We ran r2SCAN+SOC on BaSrCrSnO6 (F-43m) and found that its magnetic moment is 2.0 μB/formula unit.
When LuNbGe (Pnma) is calculated with r²SCAN (remark: the magnetic order is undecided), the magnetic moment is 0.57 μB/formula unit.
When NiHfS2 (P21/m) is calculated with r²SCAN, the magnetic moment is 0.00 μB/formula unit.
When CuAlBr₄ (P4̄2c) is calculated with r²SCAN, the magnetic moment is 0.00 μB/formula unit.
We ran r²SCAN on CrFeAl₂ (Fm3̄m) and found that its magnetic moment is 3.27 μB/formula unit.
When RuSiP₃O₁₁ (R3̄c) is calculated with r²SCAN, the magnetic moment is 0.00 μB/formula unit.
When ErNbRuOs (F4̄3m) is calculated with r²SCAN (remark: 4f moments left out), the magnetic moment is 0.00 μB/formula unit.
When elpasolite Cs2KAlF6 (Fm-3m) is calculated with r²SCAN, the magnetic moment is 0.00 μB/formula unit.